Calculated properties

La2NiO4 (space group Fmmm) by WC → total spin moment per formula unit 0.00 μB
Nb2CrMn3Co6 (space group C2/m) by r²SCAN (remark: another spin order may be lower) → total spin moment 19.14 μB per formula unit
TlTaSe₃ (space group #36) by HSEsol → total magnetic moment 0.00 μB per formula unit
CoOF (space group #156) by r2SCAN+rVV10 → net magnetic moment 0.00 μB per formula unit
PbLuInS₄ (space group #62) by HSE → total spin moment per formula unit 0.00 μB
NiFe (space group #187) by GGA-PBEsol → magnetic moment per formula unit 3.05 μB
Y₂PtSn (space group #225) by r²SCAN → magnetic moment 0.00 μB/formula unit
VHI4 (space group C2/c) by r2SCAN+U+rVV10 → magnetic moment per formula unit 2.00 μB
NdAl₃C₃ (space group #194) by r²SCAN (remark: 4f moments left out) → magnetic moment per formula unit 0.00 μB
EuWO4 (space group I41/a) by PBE0 → net moment 7.00 μB/formula unit
L12 Ni3Co (space group Pm-3m) by PBEsol+SOC → net magnetic moment 3.60 μB per formula unit
MnFe6Ga (space group P-6m2) by HSE → total spin moment 21.87 μB/formula unit
Sr₅Pt₄ (space group #62) by r²SCAN → total spin moment per formula unit 0.00 μB
PdBrF (space group #156) by r2SCAN+rVV10 → total spin moment 0.00 μB/formula unit
Cs2Pt3CdTl4 (space group P63/mmc) by r²SCAN → total spin moment 0.00 μB per formula unit
Mn6Rh5Al (space group Cmmm) by r²SCAN → total magnetic moment per formula unit 0.00 μB